Within r2SCAN+SOC, valence-band holes in orthorhombic SnAg2GeS4 [Pmn21, #31] is found to have an absolute Seebeck coefficient S(T = 600 K) at doping level N = 1e+18 cm⁻³ of 671 μV/K, an absolute Seebeck coefficient S(T = 600 K) at doping level N = 1e+19 cm⁻³ of 473 μV/K, an absolute Seebeck coefficient S(T = 600 K) at doping level N = 1e+20 cm⁻³ of 276 μV/K and an absolute Seebeck coefficient S(T = 600 K) at doping level N = 1e+21 cm⁻³ of 95 μV/K. N-type conduction in rhombohedral silver bismuth sulfide [R-3m, #166] was studied in HSE06+SOC, where its absolute Seebeck coefficient S(T = 600 K) at doping level N = 1e+18 cm⁻³ equals -501 μV/K, its absolute Seebeck coefficient S(T = 600 K) at doping level N = 1e+19 cm⁻³ equals -334 μV/K, its absolute Seebeck coefficient S(T = 600 K) at doping level N = 1e+20 cm⁻³ equals -146 μV/K and its absolute Seebeck coefficient S(T = 600 K) at doping level N = 1e+21 cm⁻³ equals -54 μV/K. Within HSE06+SOC, valence-band holes in monoclinic TiGe2O6 [C2/c, #15] is found to have an absolute Seebeck coefficient S(T = 600 K) at doping level N = 1e+18 cm⁻³ of 783 μV/K, an absolute Seebeck coefficient S(T = 600 K) at doping level N = 1e+19 cm⁻³ of 584 μV/K, an absolute Seebeck coefficient S(T = 600 K) at doping level N = 1e+20 cm⁻³ of 386 μV/K and an absolute Seebeck coefficient S(T = 600 K) at doping level N = 1e+21 cm⁻³ of 192 μV/K. Within r2SCAN+SOC, n-type conduction in orthorhombic ordered Hg0.5Zn0.5Te [Pmn21, #31] (remark: The undoped crystal's own electrons and holes change the coefficient by 10 μV/K or more up to 10¹⁸ per cm³ at 900 K, and the second set's often at heavier doping and lower temperature too. Those values hang on the gap, and on giving electrons and holes the same relaxation time. r2SCAN usually makes a gap too narrow. HSE06 gives these bands a gap of 0.72 eV) is found to have an absolute Seebeck coefficient S(T = 600 K) at doping level N = 1e+18 cm⁻³ of -215 μV/K and an absolute Seebeck coefficient S(T = 600 K) at doping level N = 1e+19 cm⁻³ of -88 μV/K. Valence-band holes in monoclinic rubidium germanium chloride [P21/m, #11] was studied in r2SCAN+SOC, where its absolute Seebeck coefficient S(T = 600 K) at doping level N = 1e+18 cm⁻³ equals 762 μV/K, its absolute Seebeck coefficient S(T = 600 K) at doping level N = 1e+19 cm⁻³ equals 564 μV/K, its absolute Seebeck coefficient S(T = 600 K) at doping level N = 1e+20 cm⁻³ equals 366 μV/K and its absolute Seebeck coefficient S(T = 600 K) at doping level N = 1e+21 cm⁻³ equals 168 μV/K. Within HSE06+SOC, n-type conduction in tetragonal ZnCd2MgTe4 [I-4, #82] is found to have an absolute Seebeck coefficient S(T = 600 K) at doping level N = 1e+18 cm⁻³ of -327 μV/K, an absolute Seebeck coefficient S(T = 600 K) at doping level N = 1e+19 cm⁻³ of -148 μV/K and an absolute Seebeck coefficient S(T = 600 K) at doping level N = 1e+20 cm⁻³ of -51 μV/K. Within HSE06+SOC, n-type conduction in tetragonal SnPbTe2 [P4/mmm, #123] is found to have an absolute Seebeck coefficient S(T = 600 K) at doping level N = 1e+18 cm⁻³ of -3 μV/K, an absolute Seebeck coefficient S(T = 600 K) at doping level N = 1e+19 cm⁻³ of -63 μV/K and an absolute Seebeck coefficient S(T = 600 K) at doping level N = 1e+20 cm⁻³ of -73 μV/K. Within HSE06+SOC, electrons in AlNbO4 [P2/c] is found to have an absolute Seebeck coefficient S(T = 600 K) at doping level N = 1e+18 cm⁻³ of -725 μV/K, an absolute Seebeck coefficient S(T = 600 K) at doping level N = 1e+19 cm⁻³ of -527 μV/K, an absolute Seebeck coefficient S(T = 600 K) at doping level N = 1e+20 cm⁻³ of -333 μV/K and an absolute Seebeck coefficient S(T = 600 K) at doping level N = 1e+21 cm⁻³ of -165 μV/K. Holes in CuAlTeS [I212121] was studied in r2SCAN+SOC (remark: The undoped crystal's own electrons and holes change the coefficient by 10 μV/K or more up to 10¹⁸ per cm³ at 900 K, and the second set's often at heavier doping and lower temperature too. Those values hang on the gap, and on giving electrons and holes the same relaxation time. r2SCAN usually makes a gap too narrow. HSE06 gives these bands a gap of 1.65 eV), where its absolute Seebeck coefficient S(T = 600 K) at doping level N = 1e+18 cm⁻³ equals 713 μV/K, its absolute Seebeck coefficient S(T = 600 K) at doping level N = 1e+19 cm⁻³ equals 516 μV/K, its absolute Seebeck coefficient S(T = 600 K) at doping level N = 1e+20 cm⁻³ equals 331 μV/K and its absolute Seebeck coefficient S(T = 600 K) at doping level N = 1e+21 cm⁻³ equals 167 μV/K. Within HSE06+SOC, n-type conduction in monoclinic Mg3CaSi4O12 [C2, #5] is found to have an absolute Seebeck coefficient S(T = 600 K) at doping level N = 1e+18 cm⁻³ of -484 μV/K, an absolute Seebeck coefficient S(T = 600 K) at doping level N = 1e+19 cm⁻³ of -289 μV/K and an absolute Seebeck coefficient S(T = 600 K) at doping level N = 1e+20 cm⁻³ of -117 μV/K. Within HSE06+SOC, n-type conduction in rhombohedral AgLaSeS [R-3m, #166] is found to have an absolute Seebeck coefficient S(T = 600 K) at doping level N = 1e+18 cm⁻³ of -518 μV/K, an absolute Seebeck coefficient S(T = 600 K) at doping level N = 1e+19 cm⁻³ of -324 μV/K, an absolute Seebeck coefficient S(T = 600 K) at doping level N = 1e+20 cm⁻³ of -159 μV/K and an absolute Seebeck coefficient S(T = 600 K) at doping level N = 1e+21 cm⁻³ of -80 μV/K. Within r2SCAN+SOC, valence-band holes in tetragonal perovskite strontium zirconate is found to have an absolute Seebeck coefficient S(T = 600 K) at doping level N = 1e+18 cm⁻³ of 845 μV/K, an absolute Seebeck coefficient S(T = 600 K) at doping level N = 1e+19 cm⁻³ of 647 μV/K, an absolute Seebeck coefficient S(T = 600 K) at doping level N = 1e+20 cm⁻³ of 449 μV/K and an absolute Seebeck coefficient S(T = 600 K) at doping level N = 1e+21 cm⁻³ of 256 μV/K.